Simulation summary

According to r2SCAN, Sc4AsTe2Se [P2/m, no. 10] has a stiffness matrix element C46 of 18.5 GPa. At the r2SCAN level, Ba3Cu2Au4 [C2/m, no. 12] shows a stiffness matrix element C44 of 21.3 GPa, a stiffness matrix element C55 of 19.3 GPa, a stiffness matrix element C66 of 21.9 GPa, a stiffness matrix element C15 of -7.4 GPa, a stiffness matrix element C25 of -7.7 GPa and a stiffness matrix element C35 of -7.1 GPa.